Calculated properties

DFT (r2SCAN) run on GdH2 (space group Fm-3m) finished: ε_2^inter(0.5 eV) = 3.2, ε_2^inter(0.75 eV) = 22, ε_2^inter(1 eV) = 12, ε_2^inter(1.25 eV) = 4.6, ε_2^inter(1.5 eV) = 3.9, ε_2^inter(2 eV) = 2.9
DFT (r2SCAN) run on Ti-Cu-Au compound TiCu4Au (space group F-43m, cubic) finished: ε_2^inter(0.5 eV) = 46, ε_2^inter(0.75 eV) = 79, ε_2^inter(1 eV) = 47, ε_2^inter(1.25 eV) = 42, ε_2^inter(1.5 eV) = 25, ε_2^inter(2 eV) = 24
DFT (r2SCAN) run on ZrNi3Si2 (zirconium nickel silicide) (space group P6/mmm, hexagonal) finished: ε_2^inter(3 eV) = 12, ε_2^inter(5 eV) = 8.9
DFT (r2SCAN) run on Ca3Ni2Si4 (calcium nickel silicide) (space group C2/m, monoclinic) finished: ε_2^inter(3 eV) = 11, ε_2^inter(5 eV) = 6.9
DFT (r2SCAN) run on Mg-Pd-Cu compound Mg6PdCu2 (space group Immm, orthorhombic) finished: ε_2^inter(0.5 eV) = 119, ε_2^inter(0.75 eV) = 94, ε_2^inter(1 eV) = 51, ε_2^inter(1.25 eV) = 29, ε_2^inter(1.5 eV) = 23, ε_2^inter(2 eV) = 12
DFT (r2SCAN) run on Mg-Rh-Pt compound Mg4RhPt2 (space group R-3m, rhombohedral) finished: ε_2^inter(0.5 eV) = 97, ε_2^inter(0.75 eV) = 68, ε_2^inter(1 eV) = 40, ε_2^inter(1.25 eV) = 26, ε_2^inter(1.5 eV) = 22, ε_2^inter(2 eV) = 17
DFT (r2SCAN) run on Y-Au-Sn compound YAu2Sn (space group P6_3/mmc, hexagonal) finished: ε_2^inter(3 eV) = 13, ε_2^inter(5 eV) = 7.0
DFT (r2SCAN) run on MgZr3N (magnesium zirconium nitride) (space group Pm-3m, cubic) finished: ε_2^inter(3 eV) = 15, ε_2^inter(5 eV) = 5.8
DFT (r2SCAN) run on Nb4AuC2O (space group P-6m2) finished: ε_2^inter(0.5 eV) = 51, ε_2^inter(0.75 eV) = 52, ε_2^inter(1 eV) = 41, ε_2^inter(1.25 eV) = 36, ε_2^inter(1.5 eV) = 33, ε_2^inter(2 eV) = 20
DFT (r2SCAN) run on Y4NiGe8 (yttrium nickel germanide) (space group Pmm2, orthorhombic) finished: ε_2^inter(0.5 eV) = 61, ε_2^inter(0.75 eV) = 41, ε_2^inter(1 eV) = 26, ε_2^inter(1.25 eV) = 23, ε_2^inter(1.5 eV) = 20, ε_2^inter(2 eV) = 17
DFT (r2SCAN) run on Ta6Si5 (tantalum silicide) (space group Ibam, orthorhombic) finished: ε_2^inter(3 eV) = 18, ε_2^inter(5 eV) = 12
DFT (r2SCAN) run on HfPd5Si (hafnium palladium silicide) (space group P4/mmm, tetragonal) finished: ε_2^inter(3 eV) = 16, ε_2^inter(5 eV) = 7.9
r²SCAN+rVV10 run on TaNiSe3 (tantalum nickel selenide) (space group Ama2, orthorhombic) finished: ε_2^inter(0.5 eV) = 24, ε_2^inter(0.75 eV) = 21, ε_2^inter(1 eV) = 14, ε_2^inter(1.25 eV) = 11, ε_2^inter(1.5 eV) = 8.3, ε_2^inter(2 eV) = 11
DFT (r2SCAN) run on Mg-In compound Mg2In (space group P-62m, hexagonal) finished: ε_2^inter(0.5 eV) = 45, ε_2^inter(0.75 eV) = 52, ε_2^inter(1 eV) = 39, ε_2^inter(1.25 eV) = 45, ε_2^inter(1.5 eV) = 67, ε_2^inter(2 eV) = 32
DFT (r2SCAN) run on Cr5Ir (space group P4/mmm) finished: ε_2^inter(0.5 eV) = 32, ε_2^inter(0.75 eV) = 22, ε_2^inter(1 eV) = 21, ε_2^inter(1.25 eV) = 25, ε_2^inter(1.5 eV) = 31, ε_2^inter(2 eV) = 31
DFT (r2SCAN) run on SrPt4ZnSb (strontium platinum zinc antimonide) (space group R-3, rhombohedral) finished: ε_2^inter(3 eV) = 13, ε_2^inter(5 eV) = 6.3
DFT (r2SCAN) run on Zr-Pd-Zn compound Zr5Pd4Zn (space group P4/mmm, tetragonal) finished: ε_2^inter(0.5 eV) = 103, ε_2^inter(0.75 eV) = 49, ε_2^inter(1 eV) = 32, ε_2^inter(1.25 eV) = 24, ε_2^inter(1.5 eV) = 20, ε_2^inter(2 eV) = 12
DFT (r2SCAN) run on HfGe (hafnium germanide) (space group Cmcm, orthorhombic) finished: ε_2^inter(3 eV) = 14, ε_2^inter(5 eV) = 14
DFT (r2SCAN) run on Ba-Ag-In compound Ba2Ag2In (space group C2/m, monoclinic) finished: ε_2^inter(0.5 eV) = 51, ε_2^inter(0.75 eV) = 37, ε_2^inter(1 eV) = 30, ε_2^inter(1.25 eV) = 27, ε_2^inter(1.5 eV) = 21, ε_2^inter(2 eV) = 14
DFT (r2SCAN) run on W2NiB2 (tungsten nickel boride) (space group Immm, orthorhombic) finished: ε_2^inter(0.5 eV) = 69, ε_2^inter(0.75 eV) = 49, ε_2^inter(1 eV) = 39, ε_2^inter(1.25 eV) = 35, ε_2^inter(1.5 eV) = 29, ε_2^inter(2 eV) = 23
DFT (r2SCAN) run on Ru-Cu-Ga compound Ru5CuGa6 (space group Immm, orthorhombic) finished: ε_2^inter(0.5 eV) = 76, ε_2^inter(0.75 eV) = 36, ε_2^inter(1 eV) = 20, ε_2^inter(1.25 eV) = 16, ε_2^inter(1.5 eV) = 18, ε_2^inter(2 eV) = 17
DFT (r2SCAN) run on ordered HfSb0.5As0.5 (space group P6_3/mmc, hexagonal) finished: ε_2^inter(3 eV) = 14, ε_2^inter(5 eV) = 9.4
DFT (r2SCAN) run on TiTa5W6 (space group Immm) finished: ε_2^inter(3 eV) = 17, ε_2^inter(5 eV) = 22
DFT (r2SCAN) run on Mg-Zn-Al compound Mg2Zn2Al3 (space group C2/m, monoclinic) finished: ε_2^inter(0.5 eV) = 104, ε_2^inter(0.75 eV) = 82, ε_2^inter(1 eV) = 52, ε_2^inter(1.25 eV) = 41, ε_2^inter(1.5 eV) = 34, ε_2^inter(2 eV) = 32
r²SCAN+rVV10 run on Y6Sb3AsS2 (space group C2/m, monoclinic) finished: ε_2^inter(0.5 eV) = 1.3, ε_2^inter(0.75 eV) = 1.0, ε_2^inter(1 eV) = 1.4, ε_2^inter(1.25 eV) = 4.4, ε_2^inter(1.5 eV) = 5.2, ε_2^inter(2 eV) = 7.4
DFT (r2SCAN) run on La-Ni-In compound La3NiIn5 (space group P-62m, hexagonal) finished: ε_2^inter(3 eV) = 11, ε_2^inter(5 eV) = 8.0
DFT (r2SCAN) run on Y2Ni4ZnGe3 (space group P-4m2) finished: ε_2^inter(0.5 eV) = 83, ε_2^inter(0.75 eV) = 38, ε_2^inter(1 eV) = 25, ε_2^inter(1.25 eV) = 18, ε_2^inter(1.5 eV) = 14, ε_2^inter(2 eV) = 14
DFT (r2SCAN) run on Au-Al-Bi compound Au8Al2Bi (space group C2/m, monoclinic) finished: ε_2^inter(0.5 eV) = 112, ε_2^inter(0.75 eV) = 89, ε_2^inter(1 eV) = 65, ε_2^inter(1.25 eV) = 47, ε_2^inter(1.5 eV) = 35, ε_2^inter(2 eV) = 21
DFT (r2SCAN) run on Ca-Mg-In compound CaMg5In6 (space group Immm, orthorhombic) finished: ε_2^inter(0.5 eV) = 100, ε_2^inter(0.75 eV) = 46, ε_2^inter(1 eV) = 35, ε_2^inter(1.25 eV) = 28, ε_2^inter(1.5 eV) = 25, ε_2^inter(2 eV) = 18
DFT (r2SCAN) run on LaPd9Bi2 (space group P4/mmm) finished: ε_2^inter(3 eV) = 14, ε_2^inter(5 eV) = 8.1
DFT (r2SCAN) run on Pd-Ag-Al compound Pd8Ag2Al (space group C2/m, monoclinic) finished: ε_2^inter(0.5 eV) = 78, ε_2^inter(0.75 eV) = 58, ε_2^inter(1 eV) = 46, ε_2^inter(1.25 eV) = 36, ε_2^inter(1.5 eV) = 28, ε_2^inter(2 eV) = 19
DFT (r2SCAN) run on Sr3Pt7Si2 (strontium platinum silicide) (space group R-3m, rhombohedral) finished: ε_2^inter(3 eV) = 8.9, ε_2^inter(5 eV) = 5.1